DFT results

Task: estimate the DFT (r2SCAN) result for Sr8Mn3N8 (C2/m).
Answer: density 4.46 g/cm^3, energy relative to competing phases 17 meV per atom, cohesive energy per atom 4.13 eV atom⁻¹ and D(E_F) 0.24 per eV per atom

Q: What does DFT (r2SCAN) give for Ca2NdNbO6 (Pc)?
A: The density is 5.12 g/cm^3 and the energy relative to competing phases is -4 meV per atom.

Task: estimate the DFT (r2SCAN) result for HfIrAs (Pnma).
Answer: density 15.11 g/cm^3, energy relative to competing phases 131 meV per atom, cohesive energy per atom 6.32 eV atom⁻¹ and D(E_F) 0.13 per eV per atom

Q: What does r2SCAN+rVV10 give for C14 TaMn2?
A: The density is 11.48 g/cm^3, the cohesive energy per atom is 5.20 eV atom⁻¹ and the D(E_F) is 0.797 per eV per atom.

Q: What does DFT (r2SCAN) give for ordered W0.25Mo0.75Re (Pmm2)?
A: The density is 16.47 g/cm^3, the energy relative to competing phases is 47 meV per atom, the cohesive energy per atom is 6.85 eV atom⁻¹ and the D(E_F) is 0.89 per eV per atom.

Q: What does hybrid DFT (HSE06) give for Cd5ZnS4TeSe (Pm)?
A: The density is 5.018 g/cm^3, the mean NN distance is 2.531 Å, the length of lattice vector a is 5.962 Å, the lattice constant b is 4.203 Å, the unit-cell parameter c is 12.71 Å and the β (conventional cell) is 90.16 deg.

Task: estimate the DFT (r2SCAN) result for MnIrAl2 (I4/mmm).
Answer: density 9.15 g/cm^3, energy relative to competing phases 30 meV per atom, cohesive energy per atom 5.10 eV atom⁻¹ and D(E_F) 0.31 per eV per atom

Task: estimate the DFT (r2SCAN) result for Sc4C5 (Pbam).
Answer: density 3.45 g/cm^3

Task: estimate the r2SCAN+rVV10 result for Ba2Ir3O8 (C2/m).
Answer: density 8.38 g/cm^3, energy relative to competing phases 63 meV per atom and cohesive energy per atom 5.46 eV atom⁻¹

Q: What does r2SCAN+rVV10 give for glassy Sb11Se89?
A: The density is 4.496 g/cm^3, the E is 13.570 GPa and the average bond length is 2.456 Å.

Q: What does DFT (r2SCAN) give for magnesium metasilicate (MgSiO3) (C2/m)?
A: The density is 3.34 g/cm^3, the energy relative to competing phases is 42 meV per atom and the cohesive energy per atom is 6.01 eV atom⁻¹.
In the lab, MgSiO3 (enstatite, orthorhombic, Pbca) shows a density of 3.2 g/cm³.

Q: What does DFT (r2SCAN) give for melt-quenched amorphous W52Ni37Al11 (remark: a learned potential made the glass; some cells are partly ordered)?
A: The density is 14.4 g/cm^3.

Q: What does r2SCAN+rVV10 give for amorphous tin zinc oxide (Zn/(Sn+Zn) = 0.37) (remark: a learned potential made the glass)?
A: The density is 6.304 g/cm^3, the E is 117.119 GPa, the average cation coordination is 5.355, the average bond length is 2.049 Å and the E_form is -1.707 eV atom⁻¹.

Task: estimate the DFT (r2SCAN) result for ScSi2O6 (C2/c).
Answer: density 3.03 g/cm^3, energy relative to competing phases 38 meV per atom and cohesive energy per atom 6.45 eV atom⁻¹

Task: estimate the DFT (r2SCAN) result for Rh2CoGa (Fm-3m).
Answer: density 10.60 g/cm^3, energy relative to competing phases 24 meV per atom and cohesive energy per atom 4.98 eV atom⁻¹

Q: What does DFT (r2SCAN) give for MnIrTe4 (P-3m1)?
A: The density is 8.04 g/cm^3, the energy relative to competing phases is 53 meV per atom, the cohesive energy per atom is 3.59 eV atom⁻¹ and the D(E_F) is 0.38 per eV per atom.